Simulation summary

C10H10F2S2 in P-1
functional: r2SCAN+rVV10 shifted to the HSE06 gap
absorption threshold for vertical transitions at α = 1 μm⁻¹: 4.42 eV
computed absorption onset relative to the band gap: 0.22 eV
absorption threshold for vertical transitions at α = 10 μm⁻¹: 5.13 eV
α_direct at λ = 589 nm: 0.00 per μm
maximum theoretical PV efficiency for a 0.5-micrometer-thick absorber (direct absorption only): 0.0 %

La2Pt4Ga3 in Cmce
functional: r2SCAN
volumetric mass density: 12.23 g/cm^3
decomposition energy (negative if stable): 46 meV/atom
E_coh per atom: 5.39 eV per atom
N(EF): 0.50 per eV per atom

tetragonal CaMg4Ge3 (calcium magnesium germanide) in P4/mmm, tetragonal
functional: r2SCAN
average Bader volume of Ca: 16.0 Å3
average Bader volume of Mg: 7.1 Å3
average Bader volume of Ge: 43.5 Å3

tetragonal Ir4Ge5 (iridium germanide) in P-4c2, tetragonal, (1 0 4) surface plane, Ge-terminated, with 2 Ge beneath
functional: r2SCAN
WF: 4.7 eV

rhombohedral Ba3MoO6 (barium molybdenum oxide) in R-3, rhombohedral
functional: r2SCAN
shear modulus of elasticity: 21.9 GPa
Young's modulus: 60.5 GPa
Poisson coefficient: 0.38
volumetric mass density: 5.45 g/cm^3
hydrostatic bulk modulus: 86.5 GPa
universal anisotropy: 0.85

tetragonal AgSbSeS in P4/mmm, tetragonal
functional: r2SCAN
wavelength at the reflectance minimum: 620 nm
R_min at the reflectivity dip: 59 %

tetragonal intermetallic Fe5Ga7 in I4mm, tetragonal, using the Fe5Sn7 cell parameters
functional: PBEsol+DMFT
largest screened d-shell local moment in the paramagnetic phase: 2.341 μ_B
maximum instantaneous local moment of a d shell: 2.638 μ_B

TeO2/MoS2 heterobilayer
functional: HSE06 with r2SCAN's spin-orbit shift
computed band gap of MoS2: 2.07 eV
computed band gap of TeO2: 3.67 eV

monoclinic MnCd2I2Cl4 in C2/m, monoclinic
functional: r2SCAN+SOC
max. atomic spin moment ms: 4.511 μ_B
maximum absolute m_orb over all atomic sites: 0.004 μ_B

a-Al3NO3, hydrogen interstitial (H_i), site average
functional: HSE06
remark: this method missed its lab check in oxides; a learned potential made the glass
vertical defect level above Ev, charge state -1 to 0: 0.26 eV
vertical defect level below Ec, charge state -1 to 0: 4.43 eV

monoclinic C13H14CdCl2N2 in P2/c, monoclinic
functional: r2SCAN+rVV10
b-axis electron effective mass: 0.81 m_0
electron effective mass at 12° from the c axis: 1.6 m_0
electron effective mass at 12° from the normal to the bc plane: 3.5 m_0

demicheleite-(Br) (BiSBr) in Pnma
functional: r2SCAN+rVV10
mh* (∥ c): 1.1 m_0
b-axis hole effective mass: 1.7 m_0
effective hole mass parallel to a: 2.4 m_0